tetragonal ZnAl2SnAs4 in I-42m, #121 was studied in r2SCAN, where its unit cell volume (16 atoms) equals 384.5 Å³.
ThFe4Sb12 in Im-3 was studied in r2SCAN, where its volume of the unit cell (34 atoms) equals 754.8 Å³ and its volume per atom equals 22.20 Å³.
Within WC, AuCu3-type YPd3 is found to have a cell volume of 67.17 Å³, a number of atoms in the cell of 4 and a volume per atom of 16.79 Å³.
Within r2SCAN, Ca3P2F4 in C2221 is found to have a unit cell volume (36 atoms) of 604.8 Å³ and a volume per atom of 16.80 Å³.
C6H9Br2IN2 in P-1 was studied in r2SCAN+rVV10, where its unit-cell volume (40 atoms) equals 506.8 Å³.
tetragonal Ba2SrPbHf4O12 in I4/mmm, #139 was studied in r2SCAN, where its unit cell volume equals 566.8 Å³ and its number of formula units Z equals 2.
Within revPBE, cubic perovskite CsCaCl3 is found to have a unit cell volume (Z = 1) of 173.1 Å³.
Within HSE06, tetragonal V2B in I4/mcm, #140 is found to have a unit cell volume of 122.6 Å³, a number of atoms in the cell of 12 and a volume per atom of 10.22 Å³.
tetragonal RbZr2OTeSe in P4/mmm, #123 was studied in r2SCAN+rVV10, where its unit cell volume equals 300.5 Å³, its number of atoms in the cell equals 12 and its volume per atom equals 25.04 Å³.
tetragonal Co8Ga in I4/mmm, #139 was studied in r2SCAN, where its volume of the conventional unit cell equals 199.8 Å³ and its number of formula units Z equals 2.
Within PET-OMat-S (machine-learned potential), tetragonal K3InBr4 in I4/mmm, #139 is found to have a volume of the conventional unit cell of 602.1 Å³ and a number of atoms in the cell of 16.
tetragonal KYCo2O6 in P4/mmm, #123 was studied in PBEsol, where its unit cell volume (10 atoms) equals 104.0 Å³.
RbGeS2 in C2/m was studied in r2SCAN+rVV10, where its cell volume (Z = 4) equals 472.2 Å³.
rhombohedral KScSe2 in R-3m, #166 was studied in PBE, where its conventional cell volume (hexagonal axes) equals 318.6 Å³ and its number of atoms in the cell equals 12.
Within PBEsol, trigonal ordered CdS0.625Se0.375 in P3m1, #156 is found to have a unit cell volume (16 atoms) of 413.4 Å³.
Within PBE0, ilmenite MgTiO3 is found to have a unit cell volume (hexagonal axes, Z = 6) of 305.4 Å³ and a volume per atom of 10.18 Å³.
Within HSE06, tetragonal Pb4CdS5 in I4/m, #87 is found to have a cell volume (20 atoms) of 509.0 Å³.
Within PBE, orthorhombic MoCo2B4 in Immm, #71 is found to have a unit cell volume (14 atoms) of 115.3 Å³.
Er3CSe2 in Immm was studied in r2SCAN, where its conventional cell volume (Z = 2) equals 247.1 Å³.
BaHfZn2 in P4/mmm was studied in r2SCAN, where its unit-cell volume (4 atoms) equals 93.95 Å³ and its volume per atom equals 23.49 Å³.
tetragonal In2NAs in P-4m2, #115 was studied in LDA, where its unit cell volume equals 81.57 Å³ and its number of formula units Z equals 1.
cubic CuCo5S8 in F-43m, #216 was studied in revTPSS, where its unit cell volume equals 823.8 Å³, its number of atoms in the cell equals 56 and its volume per atom equals 14.71 Å³.
Within MACE-MPA-0 (machine-learned potential), orthorhombic Mn2Fe3 in Fmmm, #69 is found to have a conventional cell volume (Z = 4) of 223.7 Å³.
Within MS-B86bl, cubic Sc4As3N in Pm-3m, #221 is found to have a conventional cell volume of 150.1 Å³ and a number of formula units Z of 1.
Within PBEsol, tetragonal W5Mo3 in P4/mmm, #123 is found to have a unit-cell volume of 124.4 Å³, a number of formula units Z of 1 and a volume per atom of 15.55 Å³.
tetragonal W5TaAl2 in P-4m2, #115 was studied in PBEsol, where its cell volume V (8 atoms) equals 123.6 Å³ and its volume per atom equals 15.46 Å³.
tetragonal Pb2CGe in P-4m2, #115 was studied in PET-OMat-S (machine-learned potential), where its unit cell volume (4 atoms) equals 104.2 Å³.
Within PBEsol, orthorhombic ordered Mg0.2Hg0.2Zn0.6Se in Imm2, #44 is found to have a volume of the conventional unit cell (20 atoms) of 487.2 Å³ and a volume per atom of 24.36 Å³.
Within optB88-vdW, trigonal PtZnGa2 in P-3m1, #164 is found to have a unit cell volume of 72.45 Å³ and a number of atoms in the cell of 4.
rhombohedral As2Te2O in R3m, #160 was studied in PBE+D3(BJ), where its conventional cell volume (hexagonal axes, Z = 3) equals 318.0 Å³.
farringtonite (Mg3(PO4)2) was studied in PET-OMat (a learned potential that was trained on PBE), at its own relaxed structure and not DFT's, where its conventional cell volume (Z = 2) equals 329.7 Å³.
orthorhombic Na2GeSe3 in Cmc2_1, #36 was studied in r2SCAN+rVV10, where its volume of the conventional unit cell equals 679.2 Å³ and its number of atoms in the cell equals 24.